CuSe3I in Pmna; r2SCAN+rVV10; conventional cell volume 532.4 Å³; number of formula units Z 4; volume per atom 26.62 Å³
CaCdSeTe₂Zn in C2; PET-OMat-S+D3(BJ) (machine-learned potential); unit cell volume 780.4 Å³; number of atoms in the cell 24; volume per atom 32.52 Å³
In₂MgSe₂Te₂ in P1; PET-OMat-S (machine-learned potential); unit-cell volume (Z = 1) 233.5 Å³
MoO₃₂Sn₃Zr₁₂ in I4̄3m; DFT (r2SCAN); unit-cell volume 1073 Å³; number of formula units Z 2; volume per atom 11.18 Å³
SiTi₃ in Pm3̄n; DFT (LDA); unit cell volume 116.6 Å³; number of formula units Z 2
Bi₃SbTl₄ in P4̄3m; AM05; cell volume (Z = 1) 324.9 Å³
HfMoGe in Pnma; hybrid DFT (HSE06); cell volume V (Z = 4) 204.0 Å³; volume per atom 17.00 Å³
Al₆Ba₂InMg in C222; DFT (r2SCAN); cell volume 500.9 Å³; number of atoms in the cell 20
AlCu in P6̄m2; DFT-PBEsol; conventional cell volume (Z = 1) 26.51 Å³
YNbSe4 in C2/c; DFT (r2SCAN); volume of the unit cell 598.2 Å³; number of formula units Z 4
HfN₅Ti₂Zr₂ in R3̄m; DFT-PBEsol; cell volume V (hexagonal axes) 322.4 Å³; number of atoms in the cell 30
KYS2 in R3m; DFT-PBEsol; unit cell volume (hexagonal axes) 303.3 Å³; number of formula units Z 3; volume per atom 25.27 Å³
Ag3Cd in P63/mmc; revPBE+D3(BJ); cell volume V 137.6 Å³; number of atoms in the cell 8
B₅InN₃P₃ in P3m1; rev-vdW-DF2; volume of the conventional unit cell (Z = 1) 122.8 Å³
LiCo2Ge in I4/mmm; DFT (r2SCAN); unit cell volume (8 atoms) 85.01 Å³
LiCaBi in Pnma; r2SCAN+D3(BJ)-ATM; unit cell volume 305.1 Å³; number of atoms in the cell 12
Ge₄La₅Sc₄ in I4/m; DFT (r2SCAN); volume of the conventional unit cell 702.5 Å³; number of formula units Z 2
V3Cr2Mn in P4/mmm; DFT (r2SCAN); volume of the unit cell (6 atoms) 76.38 Å³
ferroelectric sodium nitrite; DFT-PBEsol; unit cell volume (8 atoms) 106.2 Å³
F₇K₃Mg₂ in I4/mmm; PET-MAD-S 1.6 (machine-learned potential); cell volume 330.9 Å³; number of formula units Z 2
Mg₆SSe₅ in P6̄2m; DFT (r2SCAN); unit-cell volume (Z = 1) 240.8 Å³; volume per atom 20.07 Å³
Br₅RbSn₂ in I4/mcm; DFT-PBE; cell volume 1131 Å³; number of atoms in the cell 32; volume per atom 35.35 Å³
AgCoCuNi in Pmm2; MACE-MPA-0 (machine-learned potential); volume of the unit cell (4 atoms) 52.42 Å³
Co₂Fe₁₉S₈Sb₂₁Sr₈Ta₁₉Zr₂ in Imm2; DFT (r2SCAN); unit cell volume (158 atoms) 3054 Å³; volume per atom 19.33 Å³